With DFT (r2SCAN), we obtain for AlSr2NbO6 in P4/mmm a cell volume (Z = 1) of 120.5 Å³.

Calculations on CGe in No. 194 with GFN1-xTB (tight binding) (remark: doubtful: it relaxed to a cell whose proportions differ from the given one's by over 8%) yield a cell volume (4 atoms) of 76.79 Å³.

Calculations on Sc3PtGa2Al3 in P-62m with N12 yield a cell volume (Z = 1) of 154.9 Å³.

With DFT (r2SCAN), we obtain for Cl₆LiMoRb₂ in No. 146 a cell volume (hexagonal axes) of 2362 Å³ and a number of formula units Z of 9.

With PET-OMAD-S (machine-learned potential), we obtain for CaCd₂P₂ in No. 164 a cell volume (5 atoms) of 108.2 Å³ and a volume per atom of 21.65 Å³.

With DFT (LDA), we obtain for PdSb₂Sn in No. 65 a cell volume (8 atoms) of 191.2 Å³.

Calculations on InKO₈W₂ in No. 164 with DFT-PBEsol yield a cell volume of 214.9 Å³ and a number of formula units Z of 1.

With DFT-PBEsol, we obtain for zincblende CTa a cell volume of 110.0 Å³ and a number of atoms in the cell of 8.

Calculations on KO₈P₃ in No. 147 with DFT (r2SCAN) yield a cell volume of 148.7 Å³ and a number of atoms in the cell of 12.

With DFT-PBEsol, we obtain for BaBiCdF in No. 129 a cell volume (8 atoms) of 208.1 Å³.

Calculations on ClH₂LaS₂ in No. 11 with DFT (r2SCAN) yield a cell volume (Z = 2) of 237.0 Å³ and a volume per atom of 19.75 Å³.

Calculations on Na6HgSn2 in C2/m with MACE-MPA-0 (machine-learned potential) (remark: doubtful: it relaxed to a cell whose proportions differ from the given one's by over 8%) yield a cell volume (Z = 2) of 536.3 Å³ and a volume per atom of 29.80 Å³.

Calculations on N₄RuTa₃ in No. 164 with optB88-vdW yield a cell volume of 85.39 Å³ and a number of atoms in the cell of 8.

Calculations on BeS in No. 62 with rev-vdW-DF2 yield a cell volume of 123.0 Å³, a number of formula units Z of 4 and a volume per atom of 15.38 Å³.

Calculations on CrF₃ in No. 140 with r2SCAN+U yield a cell volume of 209.8 Å³ and a number of atoms in the cell of 16.

With r2SCAN+rVV10, we obtain for ClF₃Tc in No. 176 a cell volume of 506.7 Å³, a number of atoms in the cell of 30 and a volume per atom of 16.89 Å³.